A random alloy of Cu2Zn0.25Fe0.75GeS4 [I-42m, tetragonal] was studied in r²SCAN, where its mean nearest-neighbor Zn–S bond distance equals 2.35 Å and its mean nearest-neighbor Fe–S bond distance equals 2.32 Å.